DFT results

K₂Mn₃S₄ (P2/c); HSE06 hybrid DFT; computed VBM–CBM gap: 3.36 eV
ordered Sn₀.₅Ge₂.₅C (Cmm2), under 8 GPa; DFT (PBEsol); computed VBM–CBM gap: 0.00 eV
IrNi₈S₈ (Fm-3m); r2SCAN meta-GGA; computed VBM–CBM gap: 0.00 eV
BiI₆InNa₂ (R3); DFT (PBEsol); computed VBM–CBM gap: 1.32 eV